First-principles data

orthorhombic Al2Ge2S7 (space group Imm2)
functional: r²SCAN+rVV10
ΔEf: -0.76 eV atom⁻¹